BaGdO2 in R-3m by DFT (PBEsol) → current-weighted electron mean free path at 300 K 7.6 nm, magnitude of the current spin polarization 0.0 %
alpha-PbO2-type GeO2 in Pbcn, As on Ge's site, in the growth that favours it most by r2SCAN with HSE06 band edges (remark: further charges may be stable) → formation energy for E_F in the middle of the band gap -0.23 eV
BaPt(AsO4)2 in C2/m by r2SCAN meta-GGA → average net Bader charge per Ba atom 1.72 e, average net Bader charge per Pt atom 1.77 e, average net Bader charge per As atom 2.79 e, average net Bader charge per O atom -1.13 e
B₂AsP in I4̄2d by HSE06 with spin–orbit coupling → relaxation-time-normalized electrical conductivity of the undoped crystal at 900 K 0.00013 ×10¹⁸ per Ω m s